Calculated properties

Formula, Space group, Case, Method, Remark, Result
CuMg2InS4, I-42m, small electron polaron, r²SCAN, no self-trapped carrier was found, trapping energy E_trap 0.00 eV
AgAlP2S6, Fdd2, small electron polaron, r²SCAN, -, trapping energy E_trap 0.22 eV; energy level below the conduction band minimum 1.47 eV; structural distortion energy ΔE_dist 1.25 eV; hopping barrier 0.22 eV
delafossite YCuO2, R-3m, small electron polaron, r²SCAN, the carrier may be free, trapping energy E_trap 0.69 eV; energy level below the conduction band minimum 1.98 eV; structural distortion energy ΔE_dist 1.29 eV
rock salt MgSe, -, hole trapped by its own lattice distortion, r²SCAN, no self-trapped carrier was found, trapping energy E_trap 0.00 eV
monoclinic Cu2GeS3, Cc, hole trapped by its own lattice distortion, r²SCAN, no self-trapped carrier was found, trapping energy E_trap 0.00 eV
In2AlN3, Cmc21, self-trapped hole, r²SCAN, no self-trapped carrier was found, trapping energy E_trap 0.00 eV
CaSc2O4, Fd-3m, self-trapped electron, r²SCAN, no self-trapped carrier was found, trapping energy E_trap 0.00 eV
pseudocubic Si3P4, P-43m, self-trapped hole, r²SCAN, no self-trapped carrier was found, trapping energy E_trap 0.00 eV
MnAlSi, I4mm, small electron polaron, r²SCAN, no self-trapped carrier was found, trapping energy E_trap 0.00 eV
Ba(OH)I, Pnma, self-trapped electron, r2SCAN+rVV10, no self-trapped carrier was found, trapping energy E_trap 0.00 eV
beta-RuP4, P-1, hole trapped by its own lattice distortion, r²SCAN, no self-trapped carrier was found, trapping energy E_trap 0.00 eV
CaSc2S4, Pnma, small electron polaron, r²SCAN, no self-trapped carrier was found, trapping energy E_trap 0.00 eV
InAsS4, I-4, hole trapped by its own lattice distortion, r2SCAN+rVV10, -, trapping energy E_trap 0.03 eV; Et − Ev 0.52 eV; structural distortion energy ΔE_dist 0.49 eV
Pb4O(BO3)(PO4), P21/c, self-trapped hole, r²SCAN, -, trapping energy E_trap 0.51 eV; Et − Ev 1.50 eV; structural distortion energy ΔE_dist 0.99 eV; hopping barrier 0.21 eV